DFT results

| formula | space group | functional | remark | result |
|---|---|---|---|---|
| SrPtGeO5 | C2/c | r2SCAN + spin-orbit coupling | The undoped crystal's own electrons and holes change the coefficient by 10 μV/K or more up to 10¹⁹ per cm³ at 600 K and up to 10²⁰ at 900 K, and the second set's often at heavier doping and lower temperature too. Those values, of which some even have their sign reversed, hang on the gap, and on giving electrons and holes the same relaxation time. r2SCAN usually makes a gap too narrow. HSE06 gives these bands a gap of 1.90 eV | intrinsic electrical conductivity in the most conductive direction divided by the relaxation time at 600 K 0.042 ×10¹⁸ per Ω m s; intrinsic electrical conductivity in the most conductive direction divided by the relaxation time at 900 K 0.48 ×10¹⁸ per Ω m s; σ/τ (no doping, second principal direction, T = 600 K) 0.031 ×10¹⁸ per Ω m s; σ/τ (no doping, second principal direction, T = 900 K) 0.34 ×10¹⁸ per Ω m s; undoped electrical conductivity normalised by relaxation time τ (third principal axis, 600 K) 0.029 ×10¹⁸ per Ω m s; undoped electrical conductivity normalised by relaxation time τ (third principal axis, 900 K) 0.31 ×10¹⁸ per Ω m s |
| MgZrN2 | I41/amd | r2SCAN + spin-orbit coupling | The undoped crystal's own electrons and holes change the coefficient by 10 μV/K or more up to 10¹⁸ per cm³ at 900 K, and the second set's often at heavier doping and lower temperature too. Those values hang on the gap, and on giving electrons and holes the same relaxation time. r2SCAN usually makes a gap too narrow. HSE06 gives these bands a gap of 1.57 eV | intrinsic a-axis conductivity normalised by the relaxation time τ at 600 K 0.00049 ×10¹⁸ per Ω m s; intrinsic a-axis conductivity normalised by the relaxation time τ at 900 K 0.024 ×10¹⁸ per Ω m s; intrinsic c-axis conductivity per unit relaxation time (σ_c/τ) at T = 600 K 0.00013 ×10¹⁸ per Ω m s; intrinsic c-axis conductivity per unit relaxation time (σ_c/τ) at T = 900 K 0.0064 ×10¹⁸ per Ω m s |
| Ba2InAsS5 | Cmc2_1 | HSE06 + spin-orbit coupling | - | intrinsic conductivity per unit relaxation time (σ/τ) at T = 900 K 6.2e-05 ×10¹⁸ per Ω m s |
| YAlC | Cmcm | r2SCAN + spin-orbit coupling | The undoped crystal's own electrons and holes change the coefficient by 10 μV/K or more up to 10²¹ per cm³ at 300 K, up to 10²¹ at 600 K and up to 10²¹ at 900 K, and the second set's often at heavier doping and lower temperature too. Those values, of which some even have their sign reversed, hang on the overlap, and on giving electrons and holes the same relaxation time. r2SCAN can close a real gap. HSE06 gives these bands no gap | intrinsic c-axis conductivity per unit relaxation time (σ_c/τ) at T = 300 K 230 ×10¹⁸ per Ω m s; intrinsic c-axis conductivity per unit relaxation time (σ_c/τ) at T = 600 K 230 ×10¹⁸ per Ω m s; intrinsic c-axis conductivity per unit relaxation time (σ_c/τ) at T = 900 K 230 ×10¹⁸ per Ω m s |
| half-Heusler MgAgSb | - | HSE06 + spin-orbit coupling | - | intrinsic conductivity per unit relaxation time (σ/τ) at T = 300 K 120 ×10¹⁸ per Ω m s; intrinsic conductivity per unit relaxation time (σ/τ) at T = 600 K 120 ×10¹⁸ per Ω m s; intrinsic conductivity per unit relaxation time (σ/τ) at T = 900 K 130 ×10¹⁸ per Ω m s |
| Sr2ZnAsP | Cmc21 | HSE06 + spin-orbit coupling | - | intrinsic conductivity per unit relaxation time (σ/τ) at T = 900 K 0.00060 ×10¹⁸ per Ω m s |
| Cu4CdZnSn2S8 | P-42m | r2SCAN + spin-orbit coupling | The undoped crystal's own electrons and holes change the coefficient by 10 μV/K or more up to 10¹⁹ per cm³ at 600 K and up to 10²⁰ at 900 K, and the second set's often at heavier doping and lower temperature too. Those values, of which some even have their sign reversed, hang on the gap, and on giving electrons and holes the same relaxation time. r2SCAN usually makes a gap too narrow. HSE06 gives these bands a gap of 1.13 eV | intrinsic a-axis conductivity normalised by the relaxation time τ at 300 K 0.0050 ×10¹⁸ per Ω m s; intrinsic a-axis conductivity normalised by the relaxation time τ at 600 K 0.25 ×10¹⁸ per Ω m s; intrinsic a-axis conductivity normalised by the relaxation time τ at 900 K 1.1 ×10¹⁸ per Ω m s; intrinsic c-axis conductivity per unit relaxation time (σ_c/τ) at T = 300 K 0.0054 ×10¹⁸ per Ω m s; intrinsic c-axis conductivity per unit relaxation time (σ_c/τ) at T = 600 K 0.27 ×10¹⁸ per Ω m s; intrinsic c-axis conductivity per unit relaxation time (σ_c/τ) at T = 900 K 1.1 ×10¹⁸ per Ω m s |
| LiSrSb | Pnma | r2SCAN + spin-orbit coupling | The undoped crystal's own electrons and holes change the coefficient by 10 μV/K or more up to 10¹⁸ per cm³ at 900 K, and the second set's often at heavier doping and lower temperature too. Those values hang on the gap, and on giving electrons and holes the same relaxation time. r2SCAN usually makes a gap too narrow. HSE06 gives these bands a gap of 1.01 eV | intrinsic a-axis conductivity normalised by the relaxation time τ at 600 K 0.00080 ×10¹⁸ per Ω m s; intrinsic a-axis conductivity normalised by the relaxation time τ at 900 K 0.025 ×10¹⁸ per Ω m s; undoped electrical conductivity over relaxation time along the b axis at 600 K 0.00097 ×10¹⁸ per Ω m s; undoped electrical conductivity over relaxation time along the b axis at 900 K 0.033 ×10¹⁸ per Ω m s; intrinsic c-axis conductivity per unit relaxation time (σ_c/τ) at T = 600 K 0.00053 ×10¹⁸ per Ω m s; intrinsic c-axis conductivity per unit relaxation time (σ_c/τ) at T = 900 K 0.021 ×10¹⁸ per Ω m s |
| Sr2ZnHfS5 | Cmc2_1 | HSE06 + spin-orbit coupling | - | intrinsic a-axis conductivity normalised by the relaxation time τ at 900 K 9.3e-05 ×10¹⁸ per Ω m s; undoped electrical conductivity over relaxation time along the b axis at 900 K 9.2e-06 ×10¹⁸ per Ω m s; intrinsic c-axis conductivity per unit relaxation time (σ_c/τ) at T = 900 K 3.2e-05 ×10¹⁸ per Ω m s |
| TiP-type HfP | P6_3/mmc | r2SCAN + spin-orbit coupling | The undoped crystal's own electrons and holes change the coefficient by 10 μV/K or more up to 10²¹ per cm³ at 300 K, up to 10²¹ at 600 K and up to 10²¹ at 900 K, and the second set's often at heavier doping and lower temperature too. Those values, of which some even have their sign reversed, hang on the overlap, and on giving electrons and holes the same relaxation time. r2SCAN can close a real gap | intrinsic a-axis conductivity normalised by the relaxation time τ at 300 K 230 ×10¹⁸ per Ω m s; intrinsic a-axis conductivity normalised by the relaxation time τ at 600 K 230 ×10¹⁸ per Ω m s; intrinsic a-axis conductivity normalised by the relaxation time τ at 900 K 240 ×10¹⁸ per Ω m s; intrinsic c-axis conductivity per unit relaxation time (σ_c/τ) at T = 300 K 100 ×10¹⁸ per Ω m s; intrinsic c-axis conductivity per unit relaxation time (σ_c/τ) at T = 600 K 100 ×10¹⁸ per Ω m s; intrinsic c-axis conductivity per unit relaxation time (σ_c/τ) at T = 900 K 100 ×10¹⁸ per Ω m s |
| KTlO | C2/m | r2SCAN + spin-orbit coupling | - | intrinsic conductivity per unit relaxation time (σ/τ) at T = 900 K 0.0012 ×10¹⁸ per Ω m s |
| CuGe2P3 | Cc | r2SCAN + spin-orbit coupling | The undoped crystal's own electrons and holes change the coefficient by 10 μV/K or more up to 10¹⁸ per cm³ at 300 K, up to 10¹⁹ at 600 K and up to 10²⁰ at 900 K, and the second set's often at heavier doping and lower temperature too. Those values, of which some even have their sign reversed, hang on the gap, and on giving electrons and holes the same relaxation time. r2SCAN usually makes a gap too narrow. HSE06 gives these bands a gap of 0.64 eV | intrinsic conductivity per unit relaxation time (σ/τ) at T = 300 K 0.046 ×10¹⁸ per Ω m s; intrinsic conductivity per unit relaxation time (σ/τ) at T = 600 K 0.77 ×10¹⁸ per Ω m s; intrinsic conductivity per unit relaxation time (σ/τ) at T = 900 K 2.6 ×10¹⁸ per Ω m s |
| ZnSnSbP | Cc | HSE06 + spin-orbit coupling | - | intrinsic electrical conductivity in the most conductive direction divided by the relaxation time at 600 K 0.00082 ×10¹⁸ per Ω m s; intrinsic electrical conductivity in the most conductive direction divided by the relaxation time at 900 K 0.033 ×10¹⁸ per Ω m s; σ/τ (no doping, second principal direction, T = 600 K) 0.00042 ×10¹⁸ per Ω m s; σ/τ (no doping, second principal direction, T = 900 K) 0.018 ×10¹⁸ per Ω m s; undoped electrical conductivity normalised by relaxation time τ (third principal axis, 600 K) 0.00023 ×10¹⁸ per Ω m s; undoped electrical conductivity normalised by relaxation time τ (third principal axis, 900 K) 0.011 ×10¹⁸ per Ω m s |
| Ag2SnTe2Se | Cmc2_1 | r2SCAN + spin-orbit coupling | The undoped crystal's own electrons and holes change the coefficient by 10 μV/K or more up to 10¹⁹ per cm³ at 300 K, up to 10²⁰ at 600 K and up to 10²⁰ at 900 K, and the second set's often at heavier doping and lower temperature too. Those values, of which some even have their sign reversed, hang on the gap, and on giving electrons and holes the same relaxation time. r2SCAN usually makes a gap too narrow. HSE06 gives these bands a gap of 0.37 eV | intrinsic conductivity per unit relaxation time (σ/τ) at T = 300 K 0.19 ×10¹⁸ per Ω m s; intrinsic conductivity per unit relaxation time (σ/τ) at T = 600 K 1.1 ×10¹⁸ per Ω m s; intrinsic conductivity per unit relaxation time (σ/τ) at T = 900 K 2.2 ×10¹⁸ per Ω m s |
| AgGaP2S6 | C2 | r2SCAN + spin-orbit coupling | - | intrinsic electrical conductivity in the most conductive direction divided by the relaxation time at 900 K 0.0022 ×10¹⁸ per Ω m s; σ/τ (no doping, second principal direction, T = 900 K) 0.0021 ×10¹⁸ per Ω m s; undoped electrical conductivity normalised by relaxation time τ (third principal axis, 900 K) 0.0012 ×10¹⁸ per Ω m s |
| BiSb3Te3S3 | Cm | HSE06 + spin-orbit coupling | - | intrinsic electrical conductivity in the most conductive direction divided by the relaxation time at 300 K 0.0045 ×10¹⁸ per Ω m s; intrinsic electrical conductivity in the most conductive direction divided by the relaxation time at 600 K 0.17 ×10¹⁸ per Ω m s; intrinsic electrical conductivity in the most conductive direction divided by the relaxation time at 900 K 0.81 ×10¹⁸ per Ω m s; σ/τ (no doping, second principal direction, T = 300 K) 0.0030 ×10¹⁸ per Ω m s; σ/τ (no doping, second principal direction, T = 600 K) 0.12 ×10¹⁸ per Ω m s; σ/τ (no doping, second principal direction, T = 900 K) 0.54 ×10¹⁸ per Ω m s |